Computed values

According to r2SCAN, Pd₆SnB₂ [C2/m] has a shortest Pd–B bond length of 2.10 Å and a shortest Pd–Sn bond length of 2.72 Å.
According to r2SCAN, LiPb₂InO₆ [R3] has a shortest Li–O bond length of 2.11 Å, a shortest In–O bond length of 2.12 Å and a shortest Pb–O bond length of 2.14 Å.
According to r2SCAN, MnFe₅Al₆ [Cmmm] has a nearest-neighbour spacing d(Fe–Fe) of 2.61 Å, a shortest Fe–Al bond length of 2.62 Å and a shortest Mn–Al bond length of 2.63 Å.
At the r²SCAN+rVV10 level, C₁₂H₁₅ClN₄O₃ [P1̄] shows a shortest H–O bond length of 0.98 Å, a shortest H–N bond length of 1.02 Å, a shortest C–H bond length of 1.08 Å, a shortest C–O bond length of 1.25 Å, a shortest C–N bond length of 1.29 Å and a nearest-neighbour spacing d(C–C) of 1.37 Å.
According to r2SCAN, BaCa₇Mg₅ [Imm2] has a nearest-neighbour spacing d(Mg–Mg) of 3.31 Å, a shortest Ca–Mg bond length of 3.40 Å and a shortest Ba–Ca bond length of 4.01 Å.
According to r²SCAN+rVV10, C₃H₅N₂O₄PZn [P2₁/c] has a shortest O–H bond length of 0.99 Å, a shortest N–H bond length of 1.03 Å, a shortest C–H bond length of 1.08 Å, a shortest C–N bond length of 1.33 Å, a shortest P–O bond length of 1.52 Å and a shortest Zn–O bond length of 1.92 Å.
At the r2SCAN level, AgVO₂F₂ [P2₁/m] shows a shortest V–O bond length of 1.60 Å, a shortest V–F bond length of 1.84 Å and a shortest Ag–O bond length of 2.21 Å.
At the r2SCAN level, Cs2KGa3F12 [R-3m] shows a shortest Ga–F bond length of 1.82 Å, a shortest K–F bond length of 2.64 Å and a shortest Cs–F bond length of 2.96 Å.
At the r²SCAN+U level, CrWF₆ [R3̄] shows a shortest Cr–F bond length of 1.91 Å and a shortest W–F bond length of 2.07 Å.
At the r2SCAN level, Cu₄NiGe₂S₇ [C2] shows a shortest Ge–S bond length of 2.22 Å, a shortest Cu–S bond length of 2.26 Å and a shortest Ni–S bond length of 2.26 Å.
At the r2SCAN level, La₄RuAu [C2/c] shows a shortest La–Ru bond length of 2.80 Å and a shortest La–Au bond length of 3.08 Å.
At the r2SCAN level, EuMnNH₂ [P4/mmm] shows a shortest Mn–H bond length of 1.82 Å, a shortest Mn–N bond length of 1.92 Å and a shortest Eu–N bond length of 2.58 Å.
According to r²SCAN+U, Sr₂BiFeO₆ [Fm3̄m] has a shortest Fe–O bond length of 1.98 Å, a shortest Bi–O bond length of 2.07 Å and a shortest Sr–O bond length of 2.87 Å.
According to r²SCAN+rVV10, LiLuCl₄ [P2/c] has a shortest Li–Cl bond length of 2.49 Å and a shortest Lu–Cl bond length of 2.51 Å.
At the r2SCAN level, CaIn₆Bi [Cmmm] shows a nearest-neighbour spacing d(In–In) of 3.00 Å, a shortest In–Bi bond length of 3.19 Å and a shortest Ca–In bond length of 3.30 Å.
At the r2SCAN level, SrPdPuSe₃ [Cmcm] shows a shortest Pd–Se bond length of 2.54 Å, a shortest Pu–Se bond length of 2.87 Å and a shortest Sr–Se bond length of 3.10 Å.
According to r²SCAN+rVV10, NaTlSn₂I₆ [R3] has a shortest Sn–I bond length of 3.08 Å, a shortest Na–I bond length of 3.19 Å and a shortest Tl–I bond length of 3.41 Å.
At the r²SCAN+U level, Ni₃Cr₂V(PO₄)₆ [R3] shows a shortest P–O bond length of 1.48 Å, a shortest V–O bond length of 1.76 Å, a shortest Ni–O bond length of 1.93 Å and a shortest Cr–O bond length of 2.01 Å.
At the r2SCAN level, Pr(OH)₃ [P6₃/m] shows a shortest O–H bond length of 0.96 Å and a shortest Pr–O bond length of 2.53 Å.
At the r²SCAN+rVV10 level, Fr₅USe₅ [C2/m] shows a shortest U–Se bond length of 2.73 Å and a shortest Fr–Se bond length of 3.39 Å.
According to r²SCAN+rVV10, C₁₆H₁₀O₄ [P2₁/c] has a shortest C–H bond length of 1.08 Å and a shortest C–O bond length of 1.36 Å.